crystal	space group	case	functional	remark	result
Mg-Rh-Au compound Mg3Rh2Au	P4/mmm	-	r²SCAN	-	average Bader charge of Mg 1.59 e; average Bader charge of Rh -1.68 e; average Bader charge of Au -1.43 e
GaAgSe2O8	C2/m	(001)-plane biaxial strain: -2%	r²SCAN	-	lattice parameter a 7.982 Å; lattice parameter b 5.294 Å; unit-cell edge length c 7.388 Å; crystal density 4.940 g cm⁻³; mean nearest-neighbour (NN) spacing 1.730 Å; shortest Se–neighbor distance in the first coordination shell 1.610 Å
copper magnesium aluminum selenide (CuMg2AlSe4)	I-42m	Cu-on-Mg antisite defect	DD-RSH-CAM	-	trap level E_t − E_v (+1/0) 1.02 eV; trap depth E_c − E_t (+1/0) 2.67 eV; trap level E_t − E_v (0/-1) 2.03 eV; trap depth E_c − E_t (0/-1) 1.66 eV
Au-Cu compound Au3Cu5	Cmmm	-	GGA-PBEsol	-	Debye temperature from elastic wave velocities 261.4 K
copper cadmium indium sulfide (CuCd2InS4)	I-42m	(100)-oriented surface, 8.5-Å-thick slab	PET-OMat-S (machine-learned potential)	-	surface formation energy 0.80 J/m2
L12 AgCu3	Pm-3m	-	GGA-PBEsol	-	volume per atom 12.7 Å³ per atom
C16H16Np	P2_1/c	-	r2SCAN+rVV10	-	average Bader charge of Np 1.93 e; average Bader charge of C -0.17 e; average Bader charge of H 0.05 e
4H-SiC	P6_3mc	Si–O defect pair (Si_C–O_C)	HSE	-	metastable trap level E_t − E_v (+2/+1) 1.73 eV; metastable trap depth E_c − E_t (+2/+1) 1.41 eV; metastable trap level E_t − E_v (+1/0) 1.41 eV; metastable trap depth E_c − E_t (+1/0) 1.73 eV
amorphous Hf55Al23Zr22 oxynitride with 10% N	-	-	r2SCAN+rVV10	a learned potential made the glass	mass per unit volume 7.510 g cm⁻³; elastic modulus 150.625 GPa; average coordination number of the cations 5.903; average nearest-neighbor bond length 2.068 Å; formation energy per atom -3.378 eV per atom
Ag4TeS5	I4/m	under an applied pressure of 7.5 GPa	TASK	-	calculated band gap 0.00 eV
strontium silver sulfide (SrAg2S2)	I4/mmm	-	GGA-PBEsol	-	lowest zone-center optical phonon frequency (negative if imaginary) 33.75 cm-1
cesium scandium oxide (CsScO2)	P6_3/mmc	-	r²SCAN	-	conduction-band effective mass 0.44 mₑ
potassium copper hafnium sulfide (K2Cu2HfS4)	C2/m	-	HSE	-	calculated smallest direct band-gap energy E_g,dir 0.96 eV; calculated SOC-corrected band gap 0.97 eV; calculated spin-orbit-corrected direct band-gap energy 0.97 eV
TaMoTe4	Pmn21	-	r2SCAN+rVV10	-	density of states at the Fermi energy including spin-orbit interaction 0.38 per eV per atom
Mo2TiSe4S2	P3m1	-	HSE06+SOC	-	σ/τ at zero doping and T = 300 K 1.3 ×10¹⁸ per Ω m s; σ/τ at zero doping and T = 600 K 3.9 ×10¹⁸ per Ω m s; σ/τ at zero doping and T = 900 K 7.2 ×10¹⁸ per Ω m s
ScB2 (0001) deposited on Te2O5 (001)	-	-	r2SCAN+rVV10	this method failed a lab check: work of separation	work of separation 3.17 J/m2
α-Si3N4	-	K at the Si position, Wyckoff 6c, x = 0.08, y = 0.51, z = 0	r2SCAN with HSE06 band edges	further charges may be stable	full width at half maximum of the emission band at room temperature for hole capture at charge -2 0.78 eV
La-Ni-Ga compound La2NiGa	P2_1/m	-	r²SCAN	-	Ga NQCC (absolute value) 20.2 MHz; highest Ga NQR frequency 10.5 MHz
Ga2AlAsSe3	Cm	-	r²SCAN	-	lattice thermal conductivity κ_a at room temperature from r2SCAN BTE calculations 7.97 W m-1 K-1; phonon thermal conductivity along b at room temperature from r²SCAN Boltzmann transport calculations 15.04 W m-1 K-1; κ_L along c at room temperature (r2SCAN-BTE) 6.87 W m-1 K-1; phonon mean free path at which the normalized cumulative κ_L reaches 0.5 (BTE with r2SCAN, T = 300 K) 80.8 nm; isotope-pure κ_ph at room temperature, averaged over directions (BTE, r2SCAN) 10.29 W m-1 K-1; proportion of heat-carrying phonon scattering due to four-phonon interactions in an r2SCAN BTE calculation at room temperature 14.0 %
potassium strontium cadmium antimonide (K2SrCdSb2)	Pmc2_1	-	r2SCAN+rVV10	-	B/G 1.67; longitudinal sound velocity 3.35 km/s; speed of sound (transverse waves) 1.93 km/s; mean sound velocity v_m 2.15 km/s; Debye temperature 199 K; amorphous limit of the lattice thermal conductivity 0.39 W m-1 K-1
magnesium mercury selenide (Mg3Hg2Se5)	I-4m2	-	r2SCAN+rVV10	-	volume per atom 27.2 Å³ per atom
Ti-Ni compound Ti3Ni7	P-1	-	r²SCAN	-	DOS at E_F 0.71 per eV per atom
lanthanum palladium gold germanide (La2PdAu3Ge4)	P4mm	-	r²SCAN	-	La 5d orbital occupancy per atom 2.1; occupied La 5d band centre relative to E_F -2.66 eV; La 4f orbital occupancy per atom 0.2; occupied La 4f band centre relative to E_F -1.88 eV; Pd 4d orbital occupancy per atom 9.2; occupied Pd 4d band centre relative to E_F -3.92 eV
iron cobalt antimonide (FeCoSb2)	P-3m1	-	r²SCAN	-	maximum atomic magnetic moment μ_max 2.69 Bohr magnetons; saturation magnetic polarisation J_s 0.00 T; abs((N_↑ − N_↓)/(N_↑ + N_↓)) at E_F 0.00 %; ferromagnetic stabilization energy relative to the lowest competing magnetic order -53 meV per magnetic atom